Nb3Co3Cu4 [P3m1] was studied in DFT-PBEsol (remark: another spin order may be lower), where its total magnetic moment per formula unit equals 4.46 μB.
CdRu2O6 [#162] was studied in DFT (r2SCAN), where its magnetic moment equals 0.00 μB per formula unit.
HfVMn2 [#225] was studied in DFT (r2SCAN), where its magnetic moment per formula unit equals 2.73 μB.
Within DFT (r2SCAN), HfWRu [Cmmm] is found to have a net magnetic moment of 0.00 μB per formula unit.
Within r2SCAN+U+rVV10, FeCO3 [#15] is found to have a total magnetic moment of 0.00 μB per formula unit.
SrUTi2O6 [#5] was studied in DFT (r2SCAN), where its magnetic moment equals 2.16 μB/formula unit.
Co2Ag3Ir3 [#38] was studied in DFT (LDA) (remark: another spin order may be lower), where its magnetic moment per formula unit equals 2.57 μB.
TiSn4O10 [P-1] was studied in hybrid DFT (HSE06), where its magnetic moment equals 0.00 μB/formula unit.
Ca4Fe3O9 [#8] was studied in DFT (r2SCAN), where its net magnetic moment equals 0.05 μB per formula unit.
Within DFT-PBEsol, PdNi2 [#164] is found to have a magnetic moment per formula unit of 1.68 μB.
Within r2SCAN+rVV10, MoAu3P2 [Pccm] is found to have a net magnetic moment of 0.00 μB per formula unit.
Cs2Pt3Po4 [#12] was studied in r2SCAN+rVV10, where its magnetic moment equals 0.00 μB/formula unit.
Within r2SCANh, CaTa2O6 [#31] is found to have a magnetic moment per formula unit of 0.00 μB.
Within DFT (r2SCAN), CdCoCu4O6 [#25] (remark: not the ground state; doubtful) is found to have a magnetic moment per formula unit of 1.39 μB.
Pt3AlGeSi [#14] was studied in DFT (r2SCAN), where its total spin moment equals 0.00 μB/formula unit.
Within DFT (r2SCAN), SrZn2P2 [#164] is found to have a magnetic moment of 0.00 μB per formula unit.
Within DFT (r2SCAN), MnP3O9 [#9] is found to have a total magnetic moment per formula unit of 4.00 μB.
RbCr3F10 [Pmma] was studied in DFT (r2SCAN), where its total spin moment equals 0.00 μB per formula unit.
Hf2ON2 [#1] was studied in DFT (r2SCAN), where its magnetic moment per formula unit equals 0.00 μB.
Within r2SCAN+U+rVV10, ilmenite-type MnGeO3 [#148] is found to have a net moment per formula unit of 0.00 μB.
Within DFT-PBEsol, K2Li2Ba4Ag4Po3Te9 [#25] is found to have a magnetic moment of 0.00 μB/formula unit.
ScNi2Al [#194] was studied in DFT (r2SCAN), where its net moment per formula unit equals 0.00 μB.
Within DFT (r2SCAN), BeSiAsP [#9] is found to have a total spin moment of 0.00 μB/formula unit.
ScTa4C4 [#12] was studied in DFT (r2SCAN), where its total magnetic moment equals 0.00 μB/formula unit.